Simulation summary

| Formula | Space group | Method | Result |
|---|---|---|---|
| CsBaPuBr6 | P-31c, no. 163 | r2SCAN+U | conventional cell volume (Z = 2) 844.0 Å³; volume per atom 46.89 Å³ |
| Ba11Co4O20 | P422, no. 89 | r2SCAN+U | conventional cell volume 626.9 Å³; number of formula units Z 1; volume per atom 17.91 Å³ |
| delta′-Ti2N | I41/amd | DFT-PBE | conventional cell volume 153.0 Å³; number of atoms in the cell 12 |
| Ni6CoPt | P-6m2, no. 187 | MACE-MPA-0 (machine-learned potential) | conventional cell volume 93.00 Å³; number of atoms in the cell 8 |
| Ta3WRu2 | P4/mmm, no. 123 | DFT-r2SCAN | conventional cell volume (6 atoms) 96.59 Å³; volume per atom 16.10 Å³ |
| Hg3Se2Cl2 | P-4m2, no. 115 | r2SCAN+rVV10 | conventional cell volume 196.2 Å³; number of atoms in the cell 7 |
| LiTaSe3 | R3c, no. 161 | DFT-r2SCAN | conventional cell volume (hexagonal axes) 663.7 Å³; number of atoms in the cell 30 |
| GaAl11 | P6/mmm, no. 191 | DFT-r2SCAN | conventional cell volume 198.7 Å³; number of atoms in the cell 12 |
| MnCoP | Pnma, no. 62 | DFT-PBE | conventional cell volume (12 atoms) 135.2 Å³ |
| Y4PdGa3 | Imm2, no. 44 | SevenNet-l3i5 (machine-learned potential) | conventional cell volume 382.1 Å³; number of formula units Z 2; volume per atom 23.88 Å³ |
| ScGa2Al3N6 | Cm | DFT (LDA) | conventional cell volume (24 atoms) 267.1 Å³ |
| BaBe4O5 | Fmm2, no. 42 | DFT-r2SCAN | conventional cell volume (Z = 4) 453.6 Å³ |
| Cu2ClI | R-3m, no. 166 | GFN1-xTB (tight binding) | conventional cell volume (hexagonal axes, 12 atoms) 246.2 Å³; volume per atom 20.52 Å³ |
| La2InSi2 | P4/mbm, no. 127 | r2SCAN+rVV10 | conventional cell volume (Z = 2) 252.0 Å³; volume per atom 25.20 Å³ |
| MgTiAuAg | F-43m, no. 216 | DFT-r2SCAN | conventional cell volume 274.3 Å³; number of atoms in the cell 16 |
| Rh2CuAl | Fm-3m, no. 225 | HSEsol | conventional cell volume (Z = 4) 202.1 Å³ |